Simulation summary

Compound, Space group, Theory, Remark, Result
Na2Cu5S5 (sodium copper sulfide), "P3m1, no. 156", r2SCAN meta-GGA, -, unit-cell volume 207.5 Å³; number of atoms in the cell 12
ordered Si0.25Ge0.75, "Imm2, no. 44", r2SCAN meta-GGA, -, conventional cell volume 352.5 Å³; number of atoms in the cell 16
MgRuO4 (magnesium ruthenium oxide), "I4_1/a, no. 88", SevenNet-0 (machine-learned potential), -, conventional cell volume 280.5 Å³; number of atoms in the cell 24
Ta3NiSi4 (tantalum nickel silicide), "Pm, no. 6", PET-OMat-S (machine-learned potential), -, volume of the conventional unit cell (Z = 1) 117.7 Å³
Mg3SnTe4 (magnesium tin telluride), "I-42m, no. 121", B1WC, -, unit cell volume 571.2 Å³; number of atoms in the cell 16
PbO (lead oxide), "Amm2, no. 38", B1WC, -, unit-cell volume (Z = 6) 287.4 Å³
CH4, "C2/c, no. 15", HSE06+D3, -, unit cell volume (Z = 4) 180.2 Å³; volume per atom 9.009 Å³
As1 Ga1 In1 P1, "R3m, no. 160", DFT (PBEsol), -, conventional cell volume (hexagonal axes) 288.6 Å³; number of formula units Z 3
H2 Hf1 Te1, "R3m, no. 160", r2SCAN+rVV10, -, "volume of the unit cell (hexagonal axes, Z = 3) 163.9 Å³"
CsCrCl3, C2/m, DFT (PBEsol), not the ground state, unit-cell volume (Z = 4) 540.6 Å³
Sr2CaRhO6 (strontium calcium rhodium oxide), "P2_1/c, no. 14", r2SCAN meta-GGA, -, unit-cell volume 273.2 Å³; number of formula units Z 2
LiPbI3 (lithium lead iodide), "Pm-3m, no. 221", DFT (PBE), -, unit cell volume (Z = 1) 255.4 Å³
intermetallic MnPt9Au2, "P4/mmm, no. 123", DFT (PBEsol), -, cell volume V (12 atoms) 181.7 Å³
ordered MgTe0.5S0.5, "P-4m2, no. 115", BLYP, -, conventional cell volume (4 atoms) 116.9 Å³; volume per atom 29.22 Å³
intermetallic Mo3Ir, "Pm-3n, no. 223", DFT (PBEsol), -, cell volume 120.6 Å³; number of formula units Z 2
TiIrSi2 (titanium iridium silicide), "Pmc2_1, no. 26", r2SCAN meta-GGA, -, conventional cell volume (Z = 2) 112.8 Å³
rock-salt InTe, -, DFT (PBEsol), -, conventional cell volume (8 atoms) 233.8 Å³
Co, Fd-3m, DFT (PBEsol), -, cell volume (24 atoms) 262.6 Å³
Ba6 S1 Se4, "C2/m, no. 12", DFT (PBEsol), -, cell volume 826.6 Å³; number of atoms in the cell 22; volume per atom 37.57 Å³
CdHg3MgSe5 (cadmium mercury magnesium selenide), "Imm2, no. 44", DFT (PBEsol), -, unit cell volume 565.2 Å³; number of formula units Z 2
In2BiSbS4, C2/m, PET-OMat-S (machine-learned potential), -, unit cell volume (Z = 2) 418.9 Å³
cubic BaSnO3, "Pm-3m, no. 221", DFT-LDA, "doubtful: the pseudopotential, basis or grid may have caused an error", unit cell volume 69.19 Å³; number of formula units Z 1
Cd2 H2 O3, "P-3m1, no. 164", r2SCAN+D3(BJ), -, cell volume 76.32 Å³; number of formula units Z 1
Fe1 K1 Li1 O5 P1, "P2_1, no. 4", r2SCAN meta-GGA, -, volume of the conventional unit cell (18 atoms) 254.7 Å³
KBiHf2O6 (potassium bismuth hafnium oxide), "R3, no. 146", optB88-vdW, -, volume of the unit cell (hexagonal axes) 424.7 Å³; number of atoms in the cell 30
intermetallic Ca5Pb4Al, "P4/mmm, no. 123", PET-OMAD-S (machine-learned potential), -, unit cell volume 281.2 Å³; number of formula units Z 1
C16H12N8S2, "P-1, no. 2", HSE06+D3, -, volume of the conventional unit cell 399.1 Å³; number of formula units Z 1
intermetallic LaIrPd, "Imma, no. 74", r2SCAN meta-GGA, -, conventional cell volume (12 atoms) 231.9 Å³; volume per atom 19.33 Å³
intermetallic Zr2CuPdAl2, "C2/m, no. 12", DFT-LDA, doubtful, cell volume 191.2 Å³; number of atoms in the cell 12
KLaF4, R-3m, vdW-DF3-opt2, -, "conventional cell volume (hexagonal axes, Z = 3) 318.6 Å³; volume per atom 17.70 Å³"
intermetallic ScRhPtZn, "F-43m, no. 216", PET-MAD-S 1.6 (machine-learned potential), -, volume of the unit cell 242.9 Å³; number of formula units Z 4; volume per atom 15.18 Å³
intermetallic La5YIn6, "Immm, no. 71", PET-OMat-S (machine-learned potential), -, unit-cell volume (24 atoms) 726.2 Å³